First-principles data

Q: What does r²SCAN+rVV10 give for NdTeCl [P4/nmm, #129]?
A: The rms displacement along one axis at 0 K (Nd) is 0.036 Å, the rms displacement along one axis at 0 K (Te) is 0.038 Å and the rms displacement along one axis at 0 K (Cl) is 0.053 Å.